Calculated properties

Within DFT-r2SCAN, monoclinic Ni2B (space group C2/m) is found to have an interband ε2 (0.5 eV) of 63, an interband ε2 (0.75 eV) of 43, an interband ε2 (1 eV) of 31, an interband ε2 (1.25 eV) of 25, an interband ε2 (1.5 eV) of 24 and an interband ε2 (2 eV) of 20.
Within DFT-r2SCAN, monoclinic Ca2AgZn2 (space group C2/c) is found to have an interband ε2 (3 eV) of 3.5 and an interband ε2 (5 eV) of 3.6.
CaRh2Al9 (space group P6/mmm) was studied in DFT-r2SCAN, where its interband ε2 (0.5 eV) equals 12, its interband ε2 (0.75 eV) equals 20, its interband ε2 (1 eV) equals 18, its interband ε2 (1.25 eV) equals 16, its interband ε2 (1.5 eV) equals 25 and its interband ε2 (2 eV) equals 33.
Within DFT-r2SCAN, trigonal MgAuP (space group P3m1) is found to have an interband ε2 (0.5 eV) of 0.00, an interband ε2 (0.75 eV) of 1.9, an interband ε2 (1 eV) of 12, an interband ε2 (1.25 eV) of 4.9, an interband ε2 (1.5 eV) of 2.9 and an interband ε2 (2 eV) of 4.2.
rhombohedral YMgSc4Se8 (space group R3m) was studied in r2SCAN+rVV10, where its interband ε2 (3 eV) equals 6.1 and its interband ε2 (5 eV) equals 7.8.
Mg5Al2 (space group C2/m) was studied in DFT-r2SCAN, where its interband ε2 (0.5 eV) equals 152, its interband ε2 (0.75 eV) equals 80, its interband ε2 (1 eV) equals 58, its interband ε2 (1.25 eV) equals 43, its interband ε2 (1.5 eV) equals 42 and its interband ε2 (2 eV) equals 16.
tetragonal Cu12ZnGe3 (space group P4/mmm) was studied in DFT-r2SCAN, where its interband ε2 (3 eV) equals 8.3 and its interband ε2 (5 eV) equals 6.8.
AgZn7 (space group Fm-3m) was studied in DFT-r2SCAN, where its interband ε2 (0.5 eV) equals 68, its interband ε2 (0.75 eV) equals 75, its interband ε2 (1 eV) equals 60, its interband ε2 (1.25 eV) equals 39, its interband ε2 (1.5 eV) equals 24 and its interband ε2 (2 eV) equals 11.
orthorhombic Mg2NbIr3 (space group Cmmm) was studied in DFT-r2SCAN, where its interband ε2 (0.5 eV) equals 62, its interband ε2 (0.75 eV) equals 42, its interband ε2 (1 eV) equals 38, its interband ε2 (1.25 eV) equals 32, its interband ε2 (1.5 eV) equals 27 and its interband ε2 (2 eV) equals 20.
Within DFT-r2SCAN, La2PtGa2 (space group C2/m) is found to have an interband ε2 (0.5 eV) of 72, an interband ε2 (0.75 eV) of 45, an interband ε2 (1 eV) of 37, an interband ε2 (1.25 eV) of 30, an interband ε2 (1.5 eV) of 22 and an interband ε2 (2 eV) of 13.
Heusler ErAg2In was studied in DFT-r2SCAN, where its interband ε2 (3 eV) equals 11 and its interband ε2 (5 eV) equals 6.9.
Within r2SCAN+rVV10, monoclinic Y6AsTe2Se3 (space group C2/m) is found to have an interband ε2 (3 eV) of 3.4 and an interband ε2 (5 eV) of 7.8.
CaCu8In3 (space group R3m) was studied in DFT-r2SCAN, where its interband ε2 (0.5 eV) equals 110, its interband ε2 (0.75 eV) equals 54, its interband ε2 (1 eV) equals 38, its interband ε2 (1.25 eV) equals 26, its interband ε2 (1.5 eV) equals 30 and its interband ε2 (2 eV) equals 24.
Within DFT-r2SCAN, monoclinic ordered Ba0.5Sr0.5Sn2 (space group P2/m) is found to have an interband ε2 (3 eV) of 20 and an interband ε2 (5 eV) of 5.8.
Within DFT-r2SCAN, orthorhombic ErPdAs (space group Pnma) is found to have an interband ε2 (0.5 eV) of 7.2, an interband ε2 (0.75 eV) of 5.5, an interband ε2 (1 eV) of 13, an interband ε2 (1.25 eV) of 12, an interband ε2 (1.5 eV) of 12 and an interband ε2 (2 eV) of 18.
Within DFT-r2SCAN, La4NiIr3 (space group Pmm2) is found to have an interband ε2 (3 eV) of 16 and an interband ε2 (5 eV) of 8.4.
tetragonal Ca2CuZn3Ge4 (space group P-4m2) was studied in DFT-r2SCAN, where its interband ε2 (0.5 eV) equals 67, its interband ε2 (0.75 eV) equals 28, its interband ε2 (1 eV) equals 19, its interband ε2 (1.25 eV) equals 14, its interband ε2 (1.5 eV) equals 10 and its interband ε2 (2 eV) equals 18.
Within DFT-r2SCAN, orthorhombic Ta4PtC2 (space group Cmcm) is found to have an interband ε2 (3 eV) of 13 and an interband ε2 (5 eV) of 12.
orthorhombic Ta5NbMo6 (space group Immm) was studied in DFT-r2SCAN, where its interband ε2 (0.5 eV) equals 46, its interband ε2 (0.75 eV) equals 32, its interband ε2 (1 eV) equals 27, its interband ε2 (1.25 eV) equals 29, its interband ε2 (1.5 eV) equals 20 and its interband ε2 (2 eV) equals 16.
Within DFT-r2SCAN, rhombohedral Pu2AsS (space group R-3m) is found to have an interband ε2 (3 eV) of 6.1 and an interband ε2 (5 eV) of 6.9.
trigonal Zr3RuCu2 (space group P-3m1) was studied in DFT-r2SCAN, where its interband ε2 (3 eV) equals 11 and its interband ε2 (5 eV) equals 11.
monoclinic Sc6Ge2SbS3 (space group C2/m) was studied in DFT-r2SCAN, where its interband ε2 (3 eV) equals 9.8 and its interband ε2 (5 eV) equals 7.4.
Fe2ZnC (space group R3m) was studied in DFT-r2SCAN, where its interband ε2 (3 eV) equals 13 and its interband ε2 (5 eV) equals 14.
Within DFT-r2SCAN, orthorhombic Ca2Pt3Si5 (space group Ibam) is found to have an interband ε2 (0.5 eV) of 85, an interband ε2 (0.75 eV) of 46, an interband ε2 (1 eV) of 32, an interband ε2 (1.25 eV) of 26, an interband ε2 (1.5 eV) of 18 and an interband ε2 (2 eV) of 12.